Computed values

Ag6Au2Te3S (space group R32) by r2SCAN+rVV10 => atomic volume 22.2 Å3/atom
CuMg4Al9Si9O36 (space group P2) by r2SCAN meta-GGA => energy above the convex hull 36 meV atom⁻¹, cohesive energy 6.23 eV atom⁻¹, density 2.63 g/cm³
Ra2OIF (space group C2/m) by r2SCAN+SOC => spin-orbit-induced spin splitting in the valence band 0.00 meV, k-linear spin-splitting coefficient of the valence band 0.00 eV Å, spin splitting Δ_CB 0.00 meV, CB spin-splitting coefficient α 0.00 eV Å
YPd2Al (space group P63/mmc) by rMS-RPBEl (remark: doubtful: it includes the strain energy of another functional's geometry) => heat of formation -0.98 eV atom⁻¹